DFT results

MS1 gives tetragonal CuZnHgBSe<sub>4</sub> [I-4] a calculated smallest valence-to-conduction band gap at the same k-point of 0.477 eV.